First-principles data

rev-vdW-DF2 predicts that Zr5TaAl3C3 (Cm) (remark: doubtful: it includes the strain energy of another functional's geometry) has a formation energy of -0.69 eV/atom.
r²SCAN gives Fe5MnTi6 (Cmmm) an electrons per atom (filled shells, Ti 3d) of 2.9, a band centre from the Fermi level (filled shells, Ti 3d) of -2.05 eV, an electrons per atom (filled shells, Mn 3d) of 6.1, a band centre from the Fermi level (filled shells, Mn 3d) of -1.28 eV, an electrons per atom (filled shells, Fe 3d) of 7.0 and a band centre from the Fermi level (filled shells, Fe 3d) of -1.72 eV.
r2SCAN+rVV10 predicts that CuSO4·3H2O (Cc) has a site moments (Cu) of 0.74 μB.
HSE predicts that Cu2Ag5F12 (C2/m) has a theoretical band gap of 0.00 eV.
r²SCAN gives CdCa2Cs3F9 (P-3m1) a hole mass (in the ab plane) of 7.1 m_e and a hole mass (along c) of 8.1 m_e.
GGA-PBEsol predicts that Ni2PdHfSi4 (Pm) has a theoretical band gap of 0.00 eV.
r²SCAN gives a self-localized electron in Ga5Sc3O12 (Ia-3d) a trapping energy of 0.24 eV, a level below conduction band of 1.01 eV and a distortion energy of 0.77 eV.
DFT-LDA gives a Cd substitutional on In in InZr4Ge (P4/mcc) (25% Cd) a density of states within about 0.4 eV of the Fermi level of 0.958 states/eV per atom.
r²SCAN predicts that V3Co2Pt2 (Cmmm) has a mean Bader basin volume (V) of 9.9 Å³, a mean Bader basin volume (Co) of 12.3 Å³ and a mean Bader basin volume (Pt) of 19.3 Å³.
GGA-PBEsol gives CdUBa2O6 (Fm-3m) a volume of 15.9 Å³/atom.
r²SCAN gives hemimorphite (Zn4Si2O7(OH)2·H2O) a distance to the next valence band of 0.06 eV.
r2SCAN+rVV10 gives In2Ba2Se5 (Pbca) a formation energy of -1.52 eV/atom.
r²SCAN gives SnGe7Se3Te5 (Pm) a lattice constant a of 8.868 Å, a lattice constant b of 4.134 Å and a lattice constant c of 12.44 Å.
r2SCAN+U gives NpZn2RbCl8 (R-3) a quadrupole coupling size (Zn) of 14.5 MHz and a highest NQR line (Zn) of 4.35 MHz.
r²SCAN gives Al12Ga3Zn (P4/mmm) (remark: metallic, and in good metals electrons carry most of the heat) a bulk over shear modulus of 2.85, a longitudinal sound speed of 5.64 km/s, a transverse sound speed of 2.76 km/s, a mean sound speed of 3.10 km/s, a Debye temperature of 366 K and a minimum lattice thermal conductivity of 0.98 W/(m K).
r²SCAN predicts that In4Sr (Cmcm) has a nearest neighbours (In–In) of 2.98 Å and a nearest neighbours (Sr–In) of 3.42 Å.
HSE gives Co3TlO6 (C2/m) a theoretical least direct gap of 2.62 eV and a theoretical band gap with spin-orbit coupling of 2.48 eV.
r²SCAN predicts that Ta2Sr6O11 (P1) has an elastic constant (C44) of 52.3 GPa, an elastic constant (C55) of 47.4 GPa, an elastic constant (C66) of 45.6 GPa, an elastic constant (C14) of -2.1 GPa, an elastic constant (C15) of 1.3 GPa and an elastic constant (C16) of 4.6 GPa.
r²SCAN predicts that the CoFe (01-15) surface (R-3m) has a work function of 4.43 eV.
r²SCAN gives Pd14TaZr (P4/mmm) a theoretical band gap of 0.00 eV.
Measurements on CaSeO4 (tetragonal, I41/a) find a density of 3.93 g/cm³. r²SCAN predicts that CaSeO4 (I41/amd) has an energy above hull of 0.0 meV/atom, a cohesive energy of 4.48 eV/atom and a density of 3.69 g/cm³.
HSE06 + spin-orbit coupling gives negative charge carriers (e⁻) in Ca(HSeO3)2·H2O (P-1) a highest power factor over relaxation time (300 K) of 7.2 ×10¹⁰ W/(m K² s), a highest power factor over relaxation time (600 K) of 14 ×10¹⁰ W/(m K² s) and a highest power factor over relaxation time (900 K) of 16 ×10¹⁰ W/(m K² s).
r²SCAN gives Pd3NiFe8 (P4/mmm) a formation energy of -0.02 eV/atom.
r2SCAN shifted to the HSE06 gap gives NaZrO5P (C2/c) a refractive index at 589 nm (perpendicular to the bc plane) of 1.69, a refractive index at 589 nm (along b) of 1.72 and a refractive index at 589 nm (along c) of 1.86.
r²SCAN predicts that UY2Ba3O9 (P-3m1) has a hole mass (in the ab plane) of 1.6 m_e and a hole mass (along c) of 2.5 m_e.
r²SCAN predicts that AlIn2 (I4/mcm) has a mean Bader basin volume (In) of 26.0 Å³ and a mean Bader basin volume (Al) of 18.1 Å³.
HSE gives In2Ta3S6 (R32) (remark: doubtful: it relaxed to a cell whose proportions differ from the given one's by over 8%) a volume of 22.8 Å³/atom.
r²SCAN gives HfSbH (P-6m2) an energy above hull of 0.0 meV/atom, a cohesive energy of 4.34 eV/atom, a density of 10.45 g/cm³ and a formation energy with spin-orbit coupling of -0.596 eV/atom.
r2SCAN and r2SCAN+rVV10 gives cinnabar-type HgSe (remark: signs depend on the cell's orientation) an ions' part of the Pockels coefficient (r11) of 2.68 pm/V and an ions' part of the Pockels coefficient (r41) of -0.94 pm/V.
HSE gives Al2CaGe2 (P-3m1) (on the lattice of YAl2Ge2) a lowest optical phonon at the zone centre (negative if imaginary) of 92.85 cm⁻¹.
HSE predicts that Al3In3PAs5 (P3m1) has a mean electron effective mass of 0.10 m_e.
r²SCAN gives Pd2Sc3Ge4 (C2/m) an elastic constant (C11) of 152 GPa, an elastic constant (C12) of 110 GPa, an elastic constant (C13) of 64.0 GPa, an elastic constant (C22) of 175 GPa, an elastic constant (C23) of 62.7 GPa and an elastic constant (C33) of 217 GPa.